First-principles data

With r2SCAN+rVV10, we obtain for NaBi(IO3)4 [Cc] an average atomic basin volume of sodium from Bader analysis of 8.7 Å³, an average atomic basin volume of bismuth from Bader analysis of 16.6 Å³, an average atomic basin volume of iodine from Bader analysis of 16.5 Å³ and an average atomic basin volume of oxygen from Bader analysis of 15.3 Å³. With r2SCAN+U, we obtain for AlCrO6Sb [P4_2nm, #102] an average atomic basin volume of aluminum from Bader analysis of 3.2 Å³, an average atomic basin volume of chromium from Bader analysis of 6.8 Å³, an average atomic basin volume of antimony from Bader analysis of 8.8 Å³ and an average atomic basin volume of oxygen from Bader analysis of 11.8 Å³. Calculations on Cu10LaMg [Pmmm, #47] with r2SCAN yield an average atomic basin volume of lanthanum from Bader analysis of 20.6 Å³, an average atomic basin volume of magnesium from Bader analysis of 6.7 Å³ and an average atomic basin volume of copper from Bader analysis of 14.7 Å³. Calculations on Mg3Pd4Sr2 [Cmce, #64] with r2SCAN yield an average atomic basin volume of strontium from Bader analysis of 19.1 Å³, an average atomic basin volume of magnesium from Bader analysis of 7.5 Å³ and an average atomic basin volume of palladium from Bader analysis of 32.3 Å³. Calculations on SrRh4Si4 [P42/nmc] with r2SCAN yield an average atomic basin volume of strontium from Bader analysis of 16.9 Å³, an average atomic basin volume of rhodium from Bader analysis of 18.8 Å³ and an average atomic basin volume of silicon from Bader analysis of 12.7 Å³. With r2SCAN, we obtain for AlPtZn [Cmcm, #63] an average atomic basin volume of platinum from Bader analysis of 26.2 Å³, an average atomic basin volume of zinc from Bader analysis of 11.9 Å³ and an average atomic basin volume of aluminum from Bader analysis of 6.5 Å³. With r2SCAN, we obtain for CaScSe4Y2 [P2/m, #10] an average atomic basin volume of calcium from Bader analysis of 13.0 Å³, an average atomic basin volume of yttrium from Bader analysis of 16.1 Å³, an average atomic basin volume of scandium from Bader analysis of 12.4 Å³ and an average atomic basin volume of selenium from Bader analysis of 32.3 Å³. With r2SCAN+U, we obtain for Na4NiO6Se [C2, #5] an average atomic basin volume of sodium from Bader analysis of 7.6 Å³, an average atomic basin volume of nickel from Bader analysis of 9.7 Å³, an average atomic basin volume of selenium from Bader analysis of 6.8 Å³ and an average atomic basin volume of oxygen from Bader analysis of 13.5 Å³. Calculations on CoMoNb6 [I4/mmm, #139] with r2SCAN yield an average atomic basin volume of niobium from Bader analysis of 16.7 Å³, an average atomic basin volume of molybdenum from Bader analysis of 18.8 Å³ and an average atomic basin volume of cobalt from Bader analysis of 15.7 Å³. Calculations on hexagonal H3LaO3 with r2SCAN yield an average atomic basin volume of lanthanum from Bader analysis of 17.4 Å³, an average atomic basin volume of oxygen from Bader analysis of 14.7 Å³ and an average atomic basin volume of hydrogen from Bader analysis of 3.3 Å³. Calculations on CaRu2Zn3 [P6/mmm, #191] with r2SCAN yield an average atomic basin volume of calcium from Bader analysis of 13.3 Å³, an average atomic basin volume of ruthenium from Bader analysis of 20.1 Å³ and an average atomic basin volume of zinc from Bader analysis of 15.3 Å³. With r2SCAN, we obtain for Au4NbTa [Cmmm, #65] an average atomic basin volume of tantalum from Bader analysis of 14.3 Å³, an average atomic basin volume of niobium from Bader analysis of 13.9 Å³ and an average atomic basin volume of gold from Bader analysis of 19.1 Å³.